Computed values

Within r²SCAN+U+rVV10, KAgMnI$_{4}$ (I$\bar{4}$) is found to have a conventional cell volume of 545.6 Å³, a number of formula units Z of 2 and a volume per atom of 38.97 Å³. Within r2SCAN, TlAsS$_{2}$ (P2$_{1}$/c) is found to have a volume of the conventional unit cell of 867.8 Å³ and a number of atoms in the cell of 32. alpha-WP$_{2}$ was studied in rev-vdW-DF2, where its conventional cell volume equals 178.4 Å³ and its number of formula units Z equals 4. CuIn$_{2}$GeO$_{6}$ (P2$_{1}$/c) was studied in r2SCAN, where its volume of the unit cell (20 atoms) equals 218.4 Å³. L10 NiFe was studied in PBEsol, where its unit cell volume equals 21.51 Å³ and its number of formula units Z equals 1. RbCoTaS$_{3}$ (P2$_{1}$/m) was studied in r2SCAN, where its conventional cell volume equals 257.0 Å³ and its number of formula units Z equals 2. Within r²SCAN+rVV10, Ta$_{2}$AgPdAl$_{2}$ (C2/m) is found to have a unit cell volume of 188.7 Å³, a number of formula units Z of 2 and a volume per atom of 15.73 Å³. In$_{6}$P$_{4}$SbAs (C2) was studied in GFN1-xTB (tight binding), where its unit cell volume (24 atoms) equals 667.8 Å³ and its volume per atom equals 27.82 Å³. Within r²SCAN+rVV10, K2InCl3 (Cmmm) is found to have a volume of the unit cell of 632.9 Å³ and a number of formula units Z of 4. Within r2SCAN, Na$_{2}$SiO$_{3}$ (Cmc2$_{1}$) is found to have a unit cell volume (Z = 4) of 305.8 Å³. Cs$_{2}$CuAlI$_{6}$ (Fm$\bar{3}$m) was studied in PBE+D4+U, where its conventional cell volume (40 atoms) equals 1462 Å³. Within r²SCAN+rVV10, La$_{2}$Ga$_{2}$Te (R$\bar{3}$m) is found to have a conventional cell volume (hexagonal axes, 15 atoms) of 415.4 Å³. ordered K₀.₂₅Rb₀.₇₅LiTe (Pmm2, No. 25) was studied in PBEsol+D4, where its volume of the conventional unit cell equals 360.9 Å³ and its number of atoms in the cell equals 12. Within r2SCAN, V4MnNiIrSn (Pmmm) is found to have a volume of the conventional unit cell of 113.6 Å³ and a number of atoms in the cell of 8. MgZnO$_{2}$ (R$\bar{3}$m) was studied in BLYP, where its unit cell volume (hexagonal axes) equals 122.3 Å³ and its number of formula units Z equals 3. Within PBEsol, In$_{2}$BNAs$_{2}$ (Cm) is found to have a conventional cell volume (12 atoms) of 220.1 Å³.